* MoTe2 (R3m): a model fitted to full electron-phonon transport (PBEsol, on bands fitted to HSE06's, with spin-orbit coupling) peak directionally averaged thermoelectric power factor for holes, predicted by a model fit to full matrix elements 7.1 μW/(cm K²)
* Al5As3Se3 (Cm), carriers: holes: a model fitted to full electron-phonon transport (PBEsol, on bands fitted to HSE06's, with spin-orbit coupling) (remark: not converged) peak directionally averaged thermoelectric power factor for holes, predicted by a model fit to full matrix elements 3.6 μW/(cm K²)
* AlMg2AgTe4 (I-42m), carriers: holes: a model fitted to full electron-phonon transport (PBEsol, on bands fitted to HSE06's, with spin-orbit coupling) peak directionally averaged thermoelectric power factor for holes, predicted by a model fit to full matrix elements 6.8 μW/(cm K²)
* zinc-blende BP (F-43m): a model fitted to full electron-phonon transport (PBEsol, on bands fitted to HSE06's, with spin-orbit coupling) peak directionally averaged thermoelectric power factor for holes, predicted by a model fit to full matrix elements 120 μW/(cm K²)